DFT results

According to AMSET without the carriers' screening of phonons (r2SCAN's bands fitted to HSE06's, with spin-orbit coupling), Bi2OF4 (C2/c) has a POP share of the total hole scattering rate at 600 K (pure crystal) of 92 %, a best-to-worst-axis S²σ ratio at 600 K from AMSET, at the hole concentration that maximises the best-axis S²σ of 5.1, a peak thermoelectric power factor (PF) for holes along the most favorable axis calculated with AMSET at 600 K of 1.5 μW/(cm K²), a hole conductivity σp from AMSET (10¹⁹ holes/cm³, 600 K) of 0.00 S/cm and an AMSET carrier mobility at a p-type doping level of 10¹⁹ cm⁻³ and T = 600 K of 0.0 cm²/Vs.